We ran r2SCAN+rVV10 on C22H27Cl2NPb [C2] and found that its Vzz(Cl) is 8.38 ×10²¹ V/m², its quadrupole asymmetry parameter for chlorine is 0.15, its Cl quadrupolar coupling magnitude is 16.6 MHz and its highest NQR transition frequency for Cl is 8.31 MHz.

When an amorphous Al0.6Sc0.4O1.29N0.14 gate dielectric on monolayer WS2 is calculated with r2SCAN with hybrid band edges (remark: a learned potential made the glass; this method failed its lab check), the electron tunneling barrier is 2.027 eV and the hole tunneling barrier is 1.811 eV.

When Rb2PuBr2Cl4 [C2/m] is calculated with r2SCAN+rVV10, the distance to the convex hull is 1 meV/atom, the cohesive energy is 3.65 eV per atom, the theoretical density is 4.15 g/cm^3 and the ΔEf with SOC is -2.154 eV per atom.

When a Tb contact on CdSe(0001) is calculated with r2SCAN with HSE06 band edges (remark: this method failed a lab check: a barrier's change between two contacts on one III–V crystal; this method failed a lab check: a barrier's change between two nitrides or other such compounds on Si or Ge; 4f levels left out), the Schottky barrier height for electrons is -0.548 eV and the Schottky barrier height for holes is 1.96 eV.

We ran r2SCAN+rVV10 shifted to the HSE06 gap on C40H16Br2N8O2 [C2] and found that its b-axis refractive index at 589 nm is 1.51, its RI at 589 nm (vibration direction 8° from a) is 2.08 and its n (λ = 589 nm, E nearly ⊥ ab) is 2.28.

We ran DFT (r2SCAN) on Pt12In3Al [P4/mmm] and found that its Bader partial charge averaged over Pt sites is -0.47 e, its Bader partial charge averaged over In sites is 1.14 e and its Bader partial charge averaged over Al sites is 2.18 e.

We ran r2SCAN+rVV10 on La8SiSb5 [I-4] and found that its distance between the nearest lanthanum and silicon atoms is 3.06 angstrom and its distance between the nearest lanthanum and antimony atoms is 3.21 angstrom.

When MgHgS2 [P3m1] is calculated with DFT (r2SCAN), the largest thickness-shear coupling k² is 7.0 %, the largest effective transverse piezoelectric coefficient of a clamped film is 0.53 C/m2 and the highest figure of merit for piezoelectric energy harvesting is 2.9 GPa.

When Ca3Sc4O9 [R-3] is calculated with MACE-MPA-0 (machine-learned potential), the frequency of the lowest Γ-point optical mode (negative values denote imaginary frequencies) is -217.6 cm-1.

We ran DFT (r2SCAN) on AgInSnS4 [Imma] (at 600 K) and found that its phonon thermal conductivity in the a direction inside one 100 nm grain is 0.97 W m⁻¹ K⁻¹, its intragrain lattice thermal conductivity along b for a grain size of 100 nm is 0.83 W m⁻¹ K⁻¹ and its intragranular κ_lat along the c axis (grain size 100 nm) is 0.92 W m⁻¹ K⁻¹.

When USeTe [Pnma] is calculated with DFT (r2SCAN), the cell volume per atom is 26.7 Å^3/atom.

We ran DFT (r2SCAN) on CaNi5Sn [Pnma] and found that its net spin magnetisation including spin-orbit coupling is 1.45 μB per formula unit.

We ran hybrid DFT (HSE06) on Tl2MgF4 [I4/mmm] and found that its calculated Eg is 4.70 eV.

When a zinc-blende calcium monosulfide(331) slab is calculated with DFT (r2SCAN) (remark: may be polar), the surface energy per unit area is 0.81 J/m².

We ran hybrid DFT (HSE06) on Ba5Se4S [Immm] and found that its high-frequency relative permittivity is 4.60, its index of refraction (n) is 2.14, its refractive index anisotropy (Δn) is 0.001, its below-bandgap Fresnel reflectance is 0.132 and its electronic contribution to the polarizability is 46.1 Å³ per formula unit.

When a ZrFeP(100) slab [Pnma] (terminated by half a plane of Zr, with Zr beneath) is calculated with DFT (r2SCAN), the electron work function is 3.32 eV.